At the r²SCAN+SOC level, holes in the valence band of BiScO₄ in P2/c, monoclinic shows a maximum PF/τ at 300 K of 20 ×10¹⁰ W/(m K² s), a maximum PF/τ at 600 K of 32 ×10¹⁰ W/(m K² s) and a maximum PF/τ at 900 K of 35 ×10¹⁰ W/(m K² s).
At the r²SCAN+SOC level, conduction electrons in LaAgTiO₄ in P4/nmm, tetragonal shows a maximum PF/τ at 300 K of 3.7 ×10¹⁰ W/(m K² s), a maximum PF/τ at 600 K of 8.3 ×10¹⁰ W/(m K² s) and a maximum PF/τ at 900 K of 13 ×10¹⁰ W/(m K² s).